First-principles data

We ran LDA+SOC on LaOBr (P4/nmm) and found that its unit cell volume is 119.9 Å³ and its number of atoms in the cell is 6.